We ran r2SCAN on orthorhombic TlWAsO6 (No. 46) and found that its mean Bader charge (Tl) is 0.87 e, its mean Bader charge (W) is 3.15 e, its mean Bader charge (As) is 2.97 e and its mean Bader charge (O) is -1.16 e.

We ran rSCAN on trigonal Al6NP4As (No. 156) (2 GPa) and found that its volume is 18.7 Å³/atom.

We ran r2SCAN+U on cubic Sr4Fe3ReO12 (No. 229) and found that its formation energy is -2.44 eV/atom.

When tetragonal Ti4H9 (No. 139) is calculated with r2SCAN, the bulk modulus is 151 GPa.